DFT-r2SCAN predicts that PtInAl intermetallic in Pnma, no. 62 has a D(EF) with spin-orbit interaction of 0.35 per eV per atom.
r2SCAN+rVV10 gives cesium thallium bromide (Cs3Tl2Br7) in I4/mmm, no. 139 a D(EF) with spin-orbit interaction of 0.18 per eV per atom.